DFT results

compound; space group; method; result
Mo11NiSi24; P1; DFT (r2SCAN); "unit cell volume 478.1 Å³; number of formula units Z 1"
Li₂AgCd; F4̄3m; DFT (r2SCAN); unit-cell volume (16 atoms) 278.6 Å³
ordered Cd₃P₀.₅As₁.₅; R3̄m; PBE+D3(BJ); "unit cell volume (hexagonal axes) 758.5 Å³; number of atoms in the cell 30"
HgGaF₅; C2/c; r2SCAN+rVV10; "unit cell volume 374.1 Å³; number of formula units Z 4; volume per atom 13.36 Å³"
B7PSb6; I-4m2; SevenNet-0 (machine-learned potential); "unit cell volume (Z = 2) 486.2 Å³; volume per atom 17.36 Å³"
TlCePdSe3; P21/m; r2SCAN+rVV10; "volume of the unit cell 331.4 Å³; number of atoms in the cell 12"
VB₂; R3̄m; PET-OMAD-S (machine-learned potential); "unit cell volume (hexagonal axes, Z = 6) 147.0 Å³; volume per atom 8.167 Å³"
KInS₂; P3m1; AM05; "unit-cell volume 106.0 Å³; number of formula units Z 1; volume per atom 26.49 Å³"
Ni₂CrS₄; Imma; DFT (r2SCAN); "volume of the conventional unit cell (Z = 4) 445.8 Å³; volume per atom 15.92 Å³"
cubic perovskite SrSnO₃; -; rigid-ion Morse (force field); "unit cell volume 67.32 Å³; number of formula units Z 1"
ordered Sr₀.₂Ca₀.₈; P6₃/mmc; r2SCAN+rVV10; "cell volume V 452.0 Å³; number of atoms in the cell 10; volume per atom 45.20 Å³"
In₇P₂As₃Sb₂; R3m; hybrid DFT (HSE06); "volume of the conventional unit cell (hexagonal axes) 1237 Å³; number of formula units Z 3; volume per atom 29.44 Å³"
HfPdAuAl; F4̄3m; DFT (LDA); conventional cell volume (16 atoms) 261.7 Å³
Hf3ZrMoWN6; R3; DFT (PBEsol); "volume of the conventional unit cell (hexagonal axes) 400.9 Å³; number of atoms in the cell 36"
SO₃; P2₁/c; PET-OMat-S+D3(BJ) (machine-learned potential); "volume of the unit cell 216.4 Å³; number of formula units Z 4"
TaGe; I4₁md; PET-OMat-S (machine-learned potential); volume of the conventional unit cell (Z = 4) 144.4 Å³
rock-salt BaO; -; DFT (r2SCAN); unit cell volume (Z = 4) 173.4 Å³
IrCoGeSi; Pmn2₁; DFT (PBEsol); unit cell volume (Z = 2) 107.2 Å³
Sn₂PtSe₅S; Cm; r2SCAN+D3(BJ); "cell volume V 436.0 Å³; number of formula units Z 2; volume per atom 24.22 Å³"
Cs6K4CuAgSb4; P2/m; hybrid DFT (HSE06); unit cell volume (Z = 1) 668.1 Å³
NaMnO2; I-42d; DFT (r2SCAN); cell volume (Z = 4) 191.0 Å³
TiNb₃Co₇Al; R3m; PET-OMat-S (machine-learned potential); "volume of the conventional unit cell (hexagonal axes) 465.2 Å³; number of atoms in the cell 36"
CdAlGeAs₃; Cc; r2SCAN+rVV10; unit cell volume (Z = 4) 578.9 Å³
wurtzite AlAs; P63mc; DFT (LDA); unit cell volume (Z = 2) 89.50 Å³
CaLu₂O₄; Fd3̄m; DFT (r2SCAN); conventional cell volume (56 atoms) 837.2 Å³
SrMgPdSn₂; P4/nmm; DFT (r2SCAN); unit cell volume (10 atoms) 253.8 Å³
Ca₄YSe₅; R3̄m; DFT (r2SCAN); unit cell volume (hexagonal axes, 30 atoms) 764.4 Å³
KPH₂S₄; P2₁; r2SCAN+rVV10; "unit cell volume 718.1 Å³; number of atoms in the cell 32; volume per atom 22.44 Å³"
CsGaSe3; Cc; DFT (r2SCAN); unit cell volume (20 atoms) 683.1 Å³
half-Heusler HfNiSn; F4̄3m; DFT (LDA); "volume of the unit cell 215.4 Å³; number of formula units Z 4"
Cs2Ag2ZrSe4; C2; DFT (r2SCAN); "unit cell volume 1174 Å³; number of atoms in the cell 36"
EuThB₄C₄; P4/m; DFT (r2SCAN); conventional cell volume (10 atoms) 111.5 Å³